First-principles data

## Rb2ThF6 (#189)
r²SCAN results
total magnetic moment: 0.00 μB per formula unit

## InSnAs (#164)
r2SCAN+rVV10 results
net moment per formula unit: 0.00 μB

## scheelite-type yttrium vanadate
r²SCAN results
net magnetic moment: 0.00 μB/formula unit

## KOsOCl4 (#2)
r2SCAN+D3(BJ) results
remark: another spin order may be lower
net moment per formula unit: 1.00 μB

## Eu3V2O7 (#139)
r²SCAN results
net moment per formula unit: 23.00 μB

## CrRh12Zn3 (P4/mmm)
HSE results
remark: other calculations of this phase find no net moment
net magnetic moment: 2.21 μB per formula unit

## NaAc2FeSe6 (#225)
PBEsol+SOC results
remark: another spin order may be lower
net moment per formula unit: 2.38 μB

## BiScO4 (Cmmm)
r²SCAN results
total spin moment per formula unit: 0.00 μB